First-principles data

1. FrYbCl3 (Pm-3m): r2SCAN+rVV10 average frequency weighted by the Fr partial VDOS 38 cm-1, average frequency weighted by the Yb partial VDOS 91 cm-1, average frequency weighted by the Cl partial VDOS 138 cm-1
2. Mn2Te3O8 (C2/c): r2SCAN+U average frequency weighted by the Mn partial VDOS 190 cm-1, average frequency weighted by the Te partial VDOS 178 cm-1, average frequency weighted by the O partial VDOS 413 cm-1
3. SrMo₂O₅(SeO₃)₂ (P1̄): r2SCAN+rVV10 average frequency weighted by the Sr partial VDOS 132 cm-1, average frequency weighted by the Mo partial VDOS 275 cm-1, average frequency weighted by the Se partial VDOS 260 cm-1, average frequency weighted by the O partial VDOS 444 cm-1
4. Cs₂NaMoBr₆ (Fm3̄m): r2SCAN+U+rVV10 average frequency weighted by the Cs partial VDOS 48 cm-1, average frequency weighted by the Na partial VDOS 160 cm-1, average frequency weighted by the Mo partial VDOS 176 cm-1, average frequency weighted by the Br partial VDOS 94 cm-1
5. NH4I (P4/nmm): r2SCAN+rVV10 average frequency weighted by the N partial VDOS 591 cm-1, average frequency weighted by the H partial VDOS 1686 cm-1, average frequency weighted by the I partial VDOS 60 cm-1
6. PbO (Pnma): r2SCAN+rVV10 average frequency weighted by the Pb partial VDOS 87 cm-1, average frequency weighted by the O partial VDOS 324 cm-1
7. ZrGa (I4₁/amd): r2SCAN average frequency weighted by the Zr partial VDOS 157 cm-1, average frequency weighted by the Ga partial VDOS 179 cm-1
8. MgZnHfO₄ (Imma): r2SCAN average frequency weighted by the Mg partial VDOS 333 cm-1, average frequency weighted by the Zn partial VDOS 174 cm-1, average frequency weighted by the Hf partial VDOS 159 cm-1, average frequency weighted by the O partial VDOS 451 cm-1
9. CdInSbSe (R3m): r2SCAN+rVV10 phonon band centre 118 cm-1, first-moment Debye temperature 227 K, width of the widest forbidden frequency range between phonon bands 0 cm-1, zero-point energy (ZPE) 22.0 meV atom⁻¹, isochoric specific heat capacity (298 K) 0.225 J/(g K)
10. olivine MgFeSiO₄: r2SCAN+U average frequency weighted by the Mg partial VDOS 327 cm-1, average frequency weighted by the Fe partial VDOS 199 cm-1, average frequency weighted by the Si partial VDOS 587 cm-1, average frequency weighted by the O partial VDOS 492 cm-1
11. BaMg₄Si₃ (P4/mmm): r2SCAN phonon band centre 211 cm-1, first-moment Debye temperature 404 K, width of the widest forbidden frequency range between phonon bands 27 cm-1, zero-point energy (ZPE) 39.2 meV atom⁻¹, isochoric specific heat capacity (298 K) 0.569 J/(g K)
12. Ag₃PdF₆ (P2₁/c): r2SCAN average frequency weighted by the Ag partial VDOS 84 cm-1, average frequency weighted by the Pd partial VDOS 212 cm-1, average frequency weighted by the F partial VDOS 237 cm-1